Ti6InSn (Pm-3) by DFT-r2SCAN → elastic stiffness C11 226 GPa, elastic stiffness C12 55.2 GPa, elastic stiffness C44 51.9 GPa
MoNiPt6 (C2/m) by DFT-r2SCAN → elastic stiffness C44 139 GPa, elastic stiffness C55 70.7 GPa, elastic stiffness C66 129 GPa, elastic stiffness C15 -7.9 GPa, elastic stiffness C25 -8.1 GPa, elastic stiffness C35 17.1 GPa